First-principles data

Ca4HfNb3N8 (space group R-3m) by DFT (PBEsol) → elastic stiffness constant C<sub>33</sub> 383.7 GPa, elastic stiffness constant C<sub>44</sub> 143.4 GPa, ν<sub>VRH</sub> 0.202
cubic Sc<sub>2</sub>AgSn (space group Fm-3m) by r2SCAN meta-GGA → D(E) averaged from about 0.2 eV below to about 0.2 eV above E<sub>F</sub> 1.017 states/eV per atom, mean Fermi velocity ⟨v<sub>F</sub>⟩ 2.016 10⁵ m/s, Drude plasma energy ħω_p averaged over directions 2.483 eV, orientationally averaged ρλ figure of merit 17.81 10⁻¹⁶ Ω m²
monoclinic La(CN<sub>2</sub>)Cl (space group P2<sub>1</sub>/m), zirconium-on-lanthanum substitution (ZrLa) by r2SCAN with HSE06 band edges → number of singly occupied orbitals in the +1 charge state 0.00, number of singly occupied orbitals in the 0 charge state 1, number of singly occupied orbitals in the -1 charge state 0.00, number of singly occupied orbitals in the -3 charge state 0.00
monoclinic SrAg<sub>2</sub>MnV<sub>2</sub>O<sub>8</sub> (space group C2/c) by r2SCAN+U → ⟨μ<sub>spin</sub>(Mn)⟩ including induced moments 5 μ_B
rhombohedral Ca<sub>3</sub>PdAu<sub>8</sub> (space group R3m) by r2SCAN meta-GGA → ħω_p (intraband, unscreened) 4.81 eV, plasmonic figure of merit −ε′/ε″ at 633 nm 0.71, solar absorptivity of the opaque material 32 %, VLT (10 nm film) 37 %, bandwidth of hyperbolic dispersion 0.00 eV, average imaginary part of the interband relative permittivity (800–2500 nm) 38
trigonal CdZn<sub>2</sub>O<sub>3</sub> (space group P3m1) by MACE-MPA-0 (machine-learned potential) → softest optical mode frequency at q = 0 (negative if unstable) 51.42 1/cm
RbFe2I8 (space group C2/m) by r2SCAN+U+rVV10 → closest Fe–I contact distance 2.54 Å, closest Rb–I contact distance 3.62 Å
monoclinic Na<sub>2</sub>CeVF<sub>8</sub> (space group P2/m) by r2SCAN+U shifted to the HSE06 gap → refractive index extrapolated to infinite wavelength 1.48, high-frequency dielectric constant 2.20, optical constant n at 589 nm 1.49, static electronic birefringence 0.065, Δn(589 nm) 0.068, Abbe number 72
monoclinic Na<sub>5</sub>PaS<sub>5</sub> (space group C2/m) by r2SCAN meta-GGA → m<sub>h</sub>* (5° from c) 1.9 m_e, valence-band hole effective mass at an angle of 5° to the reciprocal axis a* 4.4 m_e, hole effective mass along b 4.5 m_e
monoclinic Ba<sub>2</sub>P<sub>2</sub>Se<sub>6</sub> (space group P2<sub>1</sub>/c), chlorine-on-selenium substitution (ClSe), at (0.15, 0.2, 0.96) on a 4e lattice site by r2SCAN+rVV10 with HSE06 band edges → charge-state transition level (0/1-) referenced to the VBM 1.53 eV, charge-state transition level (0/1-) under the CBM 1.60 eV
orthorhombic Ag<sub>4</sub>Zn<sub>3</sub>Ga<sub>4</sub> (space group Pmmm) by r2SCAN meta-GGA → plasma energy ħω_p 6.99 eV, rms Fermi velocity ⟨v_F²⟩^(1/2) 10.5 ×10⁵ m/s, electrical resistivity times electron MFP 11.4 ×10⁻¹⁶ Ω m², ω<sub>p</sub>,min 5.81 eV, plasma frequency along the direction where it is highest 7.64 eV, best-axis ρλ 9.49 ×10⁻¹⁶ Ω m²
L12 ScPt3 (space group Pm-3m) by PBEsol with spin–orbit coupling → phonon energy at which the cumulative resistivity at 77 K reaches 50% of its total 13 meV